Computed values

At the r2SCAN+rVV10 level, Ta2PdSe4S2 (space group C2/m) shows a convex hull distance ΔE<sub>hull</sub> of 6 meV/atom, an E<sub>coh</sub> of 5.08 eV atom⁻¹, a N(E<sub>F</sub>) of 0.16 per eV per atom, a γ<sub>bare</sub> of 3.33 mJ/(mol K²), a density ρ of 7.37 g/cc and a formation enthalpy with spin-orbit coupling of -0.847 eV atom⁻¹.